Formula & Space group & Functional & Result \\
\hline
tistarite (titanium(III) oxide) & - & GFN1-xTB (tight binding) & unit cell volume (hexagonal axes) 284.1 Å³; number of atoms in the cell 30 \\
Tl4Pb4Sn & I4/mmm & r²SCAN+rVV10 & unit cell volume (18 atoms) 534.6 Å³; volume per atom 29.70 Å³ \\
HfTiN2 & P-3m1 & PBEsol & unit cell volume 124.3 Å³; number of formula units Z 3 \\
MgSc$_{2}$O (magnesium scandium oxide) & R3m, No. 160 & PBEsol & unit cell volume (hexagonal axes, 12 atoms) 203.9 Å³; volume per atom 16.99 Å³ \\
Ag1 N1 O1 & C2/m, No. 12 & r²SCAN+rVV10 & unit cell volume (12 atoms) 154.2 Å³ \\
MnIr2Pd & P4/nmm & r2SCAN & unit cell volume (Z = 2) 114.3 Å³ \\
CdNiTiTe$_{4}$ (cadmium nickel titanium telluride) & R3m, No. 160 & LDA & unit cell volume (hexagonal axes) 495.8 Å³; number of atoms in the cell 21 \\
Hf1 O6 Pb1 Sr1 Zr1 & F$\bar{4}$3m, No. 216 & PBE & unit cell volume (Z = 4) 578.1 Å³; volume per atom 14.45 Å³ \\
Se1 Te1 Zr1 & P2$_{1}$/m, No. 11 & HSE06 & unit cell volume 188.9 Å³; number of atoms in the cell 6 \\
Zr2HSe & P3m1 & BEEF-vdW & unit cell volume (Z = 1) 68.20 Å³ \\
TiSn2O6 & P42/mnm & r²SCANh & unit cell volume 205.4 Å³; number of formula units Z 2; volume per atom 11.41 Å³ \\
intermetallic Fe$_{2}$Pt & I4$_{1}$/amd, No. 141 & r2SCAN & unit cell volume (24 atoms) 321.1 Å³ \\